Computed values

1. orthorhombic CoSe2 in No. 62: r²SCAN mass density 6.89 g/cm3, decomposition energy ΔE_d (compound minus competing phases) 24 meV per atom, atomization energy per atom 3.57 eV atom⁻¹, density of states at the Fermi energy 0.36 per eV per atom; vs measured: CoSe2 (Pa-3): density 7.1618 g/cm³ (300 K)